1. SrPt5 [P6/mmm], -2.4% biaxial strain in the (10-10) plane: CHGNet 0.3.0 (machine-learned potential) minimum optical phonon frequency ω_min at the Γ point (imaginary modes negative) 29.18 cm^-1
2. Ti2InGa [P4/mmm]: PET-OMat-S (machine-learned potential) minimum optical phonon frequency ω_min at the Γ point (imaginary modes negative) 97.17 cm^-1
3. TiS₂ [P6₃mc], +1.6% biaxial strain in the (0001) plane: r2SCAN+D3(BJ) minimum optical phonon frequency ω_min at the Γ point (imaginary modes negative) 29.34 cm^-1
4. Hf₄PtPd [P4/mmm], +2.4% uniaxial strain along [001], other dimensions held: PET-OMAD-S (machine-learned potential) minimum optical phonon frequency ω_min at the Γ point (imaginary modes negative) 59.47 cm^-1